DFT results

Within DFT (PBE), Co3FeSi4 (R3) is found to have a unit cell volume (hexagonal axes) of 264.4 Å³ and a number of atoms in the cell of 24.
BaO6PbSn2 (I-42m, No. 121) was studied in PBE+D3, where its cell volume (20 atoms) equals 290.8 Å³.
F6MnRb2V (Fm-3m, No. 225) was studied in LAK, where its conventional cell volume (Z = 4) equals 598.4 Å³.
Within DFT (r2SCAN), Ga8IrPt2 (C2/m, No. 12) is found to have a cell volume V of 359.5 Å³ and a number of atoms in the cell of 22.
Ge2Na3S8Y7 (P1, No. 1) was studied in HSEsol, where its volume of the conventional unit cell (20 atoms) equals 446.0 Å³.
Within DFT (r2SCAN), Ir5MnRe4 (Pmma, No. 51) is found to have a volume of the unit cell (Z = 2) of 283.8 Å³.
Bi7Lu8O32Te (C2, No. 5) was studied in r2SCANh, where its unit cell volume (96 atoms) equals 1196 Å³.
Ir2NiPt (I-4m2, No. 119) was studied in r2SCAN+rVV10, where its volume of the conventional unit cell equals 107.7 Å³, its number of atoms in the cell equals 8 and its volume per atom equals 13.46 Å³.
TlGeBr3 (Pna21) was studied in r2SCAN+rVV10, where its cell volume V (20 atoms) equals 637.8 Å³ and its volume per atom equals 31.89 Å³.
SiSnSr2Zn2 (Pmmn, No. 59) was studied in DFT (r2SCAN), where its unit cell volume equals 312.4 Å³, its number of formula units Z equals 2 and its volume per atom equals 26.03 Å³.
AlMg (P4/mmm, No. 123) was studied in DFT (r2SCAN), where its unit cell volume equals 37.52 Å³ and its number of formula units Z equals 1.
Within DFT (PBEsol), Al2HgSe4 (C2, No. 5) is found to have a unit cell volume (14 atoms) of 354.9 Å³.
AgBiPbSe3 (Imm2, No. 44) was studied in r2SCAN+rVV10, where its cell volume V (Z = 2) equals 311.3 Å³ and its volume per atom equals 25.94 Å³.
Mg2ZrIr3 (Cmmm) was studied in DFT (PBEsol), where its unit cell volume (24 atoms) equals 373.2 Å³.
Within SevenNet-0+D3(BJ) (machine-learned potential), Mo2O8Zr (P-3m1, No. 164) is found to have a cell volume of 176.8 Å³ and a number of formula units Z of 1.
Within DFT (r2SCAN), LaScSi (I4/mmm, No. 139) is found to have a conventional cell volume (Z = 4) of 306.3 Å³ and a volume per atom of 25.53 Å³.
Within PBEsol+D3(BJ), As3GePSnZn2 (P1, No. 1) is found to have a volume of the unit cell (8 atoms) of 178.4 Å³ and a volume per atom of 22.30 Å³.
Within r2SCAN+rVV10, CsNbO3 (P4mm, No. 99) is found to have a cell volume V of 88.50 Å³ and a number of atoms in the cell of 5.
Al6BeNaNi4O18 (P21/m, No. 11) was studied in DFT (r2SCAN), where its cell volume V (Z = 2) equals 541.8 Å³ and its volume per atom equals 9.030 Å³.
Within PET-OMAD-S (machine-learned potential), Se3W (P4/mbm, No. 127) is found to have a unit cell volume (Z = 4) of 560.5 Å³.
Within DFT (PBEsol), CdF6Nb (Fm-3m, No. 225) is found to have a volume of the conventional unit cell of 589.5 Å³ and a number of formula units Z of 4.
AgPd2Sb (P4/mmm, No. 123) was studied in optPBE-vdW, where its unit cell volume (Z = 1) equals 71.92 Å³.
EuS3Zr (Pnma, No. 62) was studied in DFT (r2SCAN), where its unit cell volume equals 458.8 Å³ and its number of atoms in the cell equals 20.
Within DFT (PBEsol), BaS (F-43m, No. 216) is found to have a conventional cell volume of 335.9 Å³ and a number of atoms in the cell of 8.
Within PBE+U, BaCo2HfO6 (R-3c, No. 167) is found to have a cell volume V (hexagonal axes, Z = 6) of 949.2 Å³.
Within hybrid DFT (HSE06), As3SSc2Y2 (Cmmm, No. 65) is found to have a unit cell volume (16 atoms) of 350.4 Å³.
Within rev-vdW-DF2, WO2Br2 (Pmma) is found to have a unit cell volume (10 atoms) of 250.0 Å³ and a volume per atom of 25.00 Å³.
CoCuGa2 (P4/mmm, No. 123) was studied in DFT (r2SCAN), where its volume of the conventional unit cell (Z = 1) equals 49.80 Å³ and its volume per atom equals 12.45 Å³.
Within PET-MAD-S 1.6 (machine-learned potential), InGaBP3 (Imm2) is found to have a unit cell volume of 223.7 Å³ and a number of formula units Z of 2.
CLa2Ru2Si2 (C2/m, No. 12) was studied in DFT (r2SCAN), where its cell volume equals 269.4 Å³, its number of atoms in the cell equals 14 and its volume per atom equals 19.24 Å³.
Al2Hf (P6/mmm, No. 191) was studied in PW91, where its cell volume equals 53.32 Å³ and its number of atoms in the cell equals 3.
AsInO4 (P21/c, No. 14) was studied in rSCAN, where its conventional cell volume equals 129.0 Å³ and its number of formula units Z equals 2.